Calculated properties

Formula  Space group  System  Method  Result
CoRhP  #62  -  r2SCAN  total magnetic moment per atom 0.24 μB per atom
CH3Cl  Cmc21  -  PET-OMat-S+D3(BJ) (machine-learned potential)  lowest q = 0 optical phonon frequency ν_opt (minus sign if imaginary) 46.87 cm^-1
LaZnGa2  #166  -  PBEsol  lowest q = 0 optical phonon frequency ν_opt (minus sign if imaginary) 78.57 cm^-1
Pt5Pb  #65  in the Pt5Ga lattice  PBEsol  lowest q = 0 optical phonon frequency ν_opt (minus sign if imaginary) 96.19 cm^-1